Computed values

CrGe2O6 [Fdd2, orthorhombic]
functional: a test of r2SCAN+U's magnetic order (no splitting calculated)
mean altermagnetic splitting in HSE06: 0.000 eV

β-CoSO4
functional: a study of an altermagnet's splitting in HSE06 (with r2SCAN's k-mesh correction)
remark: from a coarse k-mesh
mean altermagnetic splitting in HSE06: 0.014 eV